Simulation summary

- Tl2SnCl6 [Fm-3m]: r2SCAN+rVV10 bulk/shear modulus ratio 1.98, longitudinal acoustic velocity 2.74 km s⁻¹, shear-wave speed cs 1.50 km s⁻¹, vm 1.68 km s⁻¹, θ_Debye 167 K, glass limit of κ_lat 0.36 W m⁻¹ K⁻¹
- cubic MgZn₇Se₈ [F4̄3m, cubic]: DFT (r2SCAN) bulk/shear modulus ratio 2.27, longitudinal acoustic velocity 4.47 km s⁻¹, shear-wave speed cs 2.35 km s⁻¹, vm 2.63 km s⁻¹, θ_Debye 275 K, glass limit of κ_lat 0.63 W m⁻¹ K⁻¹